ordered CdTe0.75S0.25 (space group Pmn21), cadmium vacancy defect, 4b position, fractional coordinates 0.23, 0.68, 0.0
functional: r2SCAN+rVV10 with HSE06 band edges
remark: further charges may be stable
emission FWHM at room temperature for electron capture in charge state -1: 0.35 eV

C8H8CuN2O6 (space group P21/c)
functional: r2SCAN+rVV10
average Bader volume per N atom: 21.3 Å3
average Bader volume per H atom: 4.7 Å3
average Bader volume per Cu atom: 9.5 Å3
average Bader volume per C atom: 7.4 Å3
average Bader volume per O atom: 15.3 Å3